With r2SCAN, we obtain for RbAsO2 (Pbcm) (at 300 K) a lattice thermal conductivity κ_L of an individual 100 nm crystallite along the a axis of 0.50 W/mK, a lattice thermal conductivity along the b axis within a single 100 nm grain of 1.1 W/mK and a lattice contribution to the thermal conductivity along c within one grain of size 100 nm of 4.2 W/mK. With r2SCAN, we obtain for CeO12Tl2U3 (R-3m, no. 166) a shortest U–O bond length of 2.00 Å, a shortest Ce–O bond length of 2.25 Å and a shortest Tl–O bond length of 2.96 Å. Calculations on Fe3Pd8 (I4/mmm, no. 139) with r2SCAN yield a mass per unit volume of 10.76 g/cm^3, a decomposition energy ΔE_d (compound minus competing phases) of 16 meV atom⁻¹, a cohesion energy of 4.40 eV per atom and a D(E_F) of 0.60 per eV per atom. With r2SCAN, we obtain for HfOsP (P-62m, no. 189) a real relative permittivity (n² − k²) at 633 nm of 11 and an imaginary permittivity ε″ at 633 nm of 16. With HSE06, we obtain for interstitial Ni in amorphous Y2O3 (mean over sites) (remark: this method missed its lab check; a learned potential made the glass; only 2 of 5 sites gave a value) a vertical (Franck–Condon) +2 → +3 transition level above the VBM of -0.34 eV, an E_c − E_vert(+2→+3) of 5.65 eV and a vertical (Franck–Condon) +1 → 0 transition level above the VBM of 5.03 eV. With r2SCAN, we obtain for CoGeSn (F-43m, no. 216) an interband contribution to ε_2 at 0.5 eV of 35, an interband contribution to ε_2 at 0.75 eV of 23, an interband contribution to ε_2 at 1 eV of 19, an interband contribution to ε_2 at 1.25 eV of 16, an interband contribution to ε_2 at 1.5 eV of 14 and an interband contribution to ε_2 at 2 eV of 23. With r2SCAN+U, we obtain for MgO6Sc2Si (P-1, no. 2) (no spin) a ΔE_f of -3.44 eV per atom. With RS-DDH, we obtain for O4SnZr (Cmmm, no. 65) a theoretical E_g of 4.28 eV. With r2SCAN+U+rVV10, we obtain for Cl8Cs2Mn3 (C2/m, no. 12) a total magnetic moment per atom of 0.00 Bohr magnetons per atom. Calculations on F6Li2Sn (P42/mnm, no. 136) with r2SCAN yield a first-order pressure coefficient of the electronic gap of 33.8 meV/GPa, a theoretical band gap volume deformation potential of -1.86 eV, a theoretical dE_g^dir/d ln V of -1.86 eV and a K of 55.1 GPa. Calculations on non-crystalline Ta2O5-HfO2-TiO2 (18.8 mol% HfO2 and 10.3 mol% TiO2, balance Ta2O5) with r2SCAN+rVV10 (remark: a learned potential made the glass) yield a harmonic lattice specific heat C_V at 100 K of 0.129 kJ/(kg K), a harmonic lattice specific heat C_V at 150 K of 0.189 kJ/(kg K), a harmonic lattice specific heat C_V at 200 K of 0.236 kJ/(kg K), a harmonic lattice specific heat C_V at 250 K of 0.271 kJ/(kg K), a harmonic lattice specific heat C_V at room temperature of 0.298 kJ/(kg K) and a harmonic lattice specific heat C_V at 400 K of 0.333 kJ/(kg K). With r2SCAN, we obtain for AlHf6Zn5 (Immm, no. 71) an intensity reflection coefficient at 450 nm of 56 %, an intensity reflection coefficient at 550 nm of 57 %, an intensity reflection coefficient at 633 nm of 58 % and an intensity reflection coefficient at 650 nm of 58 %.